Computed values

Compound & Symmetry & Method & Unit-cell volume [Å³] & Number of atoms in the cell \\
\hline
MgHgSe2 & P3m1 & DFT-PBEsol & 110.3 & 4 \\